Computed values

Q: What does r2SCAN+rVV10 and r2SCAN give for CdNaSb in Pnma?
A: The frequency ω of the strongest infrared-active mode is 126 cm-1, the intensity of the strongest infrared line is 165 km/mol, the sum of IR intensities is 621 km/mol and the highest longitudinal-optic (LO) polar mode frequency is 170 cm-1.

Q: What does r2SCAN give for BaGeTeO₆ in P-6c2?
A: The frequency ω of the strongest infrared-active mode is 524 cm-1, the intensity of the strongest infrared line is 2150 km/mol, the sum of IR intensities is 5378 km/mol and the highest longitudinal-optic (LO) polar mode frequency is 734 cm-1.

Task: estimate the r2SCAN result for Cu2HfTe2S in C2/m.
Answer: frequency ω of the strongest infrared-active mode 270 cm-1, intensity of the strongest infrared line 463 km/mol, sum of IR intensities 867 km/mol and highest longitudinal-optic (LO) polar mode frequency 307 cm-1

Task: estimate the r2SCAN+rVV10 and r2SCAN result for SnCs₄O₄ in P2₁/c.
Answer: frequency ω of the strongest infrared-active mode 583 cm-1, intensity of the strongest infrared line 559 km/mol, sum of IR intensities 3572 km/mol and highest longitudinal-optic (LO) polar mode frequency 644 cm-1